We ran DFT-r2SCAN on orthorhombic Zn5Au5Sr2 [Pmmm, no. 47] and found that its shear modulus μ is 30 GPa and its elastic modulus is 81 GPa.